Simulation summary

We ran r²SCAN on tetragonal ZnPdYSi2 in I-4m2 and found that its L* is 75, its color coordinate a* is 7, its yellowness (b*) is 2 and its C*ab is 7.
When hexagonal Rh6CaGe3Sb in P-6m2 is calculated with r²SCAN, the L* is 77, the color coordinate a* is 2, the yellowness (b*) is 3 and the C*ab is 4.